First-principles data

* α-cristobalite silicon(IV) oxide: rigid-ion Morse (force field) unit-cell volume (12 atoms) 159.4 Å³